crystal  space group  case  theory  remark  result
BaPd4As6  C2/c  -  HSE06  -  calculated band gap 0.15 eV
fcc Cu(111) on an orthorhombic Ca3GeO(121) substrate  -  -  r2SCAN+rVV10  -  shortest distance across 2.58 Å; interface dipole 2.60 eV
Zr4NiN2  Cmcm  -  r2SCAN  -  volume 15.1 Å³ per atom
In3GaS3Se3  R3  -3% (0001) biaxial strain  PBEsol  -  energy relative to the unstrained cell 18.92 meV/atom; mean in-plane stress, positive in tension -4.579 GPa
K2InGa3I6  C2/m  -  r2SCAN+rVV10  -  formation energy -0.76 eV per atom
Pa4PuO10  R-3m  -  r2SCAN  -  magnetic moment 0.53 μB per atom
Yb2Be2NiSi2O10  P21/c  -  r2SCAN+U  -  hole mass (at 13° from the normal to the ab plane) 6.0 m_e; hole mass (along b) 9.7 m_e; hole mass (at 13° from a) 23 m_e
A15 W(111) on a cubic ZrO2(111) substrate  -  -  r2SCAN+rVV10  this method failed a lab check: work of separation  work of separation 2.79 J/m²